At the HSE06 + spin-orbit coupling level, conduction electrons in Li<sub>2</sub>Nb<sub>4</sub>O<sub>11</sub> (lithium niobium oxide) in C2/c shows a (S²σ/τ)_max at T = 300 K of 15 ×10¹⁰ W/(m K² s) and a (S²σ/τ)_max at T = 600 K of 21 ×10¹⁰ W/(m K² s).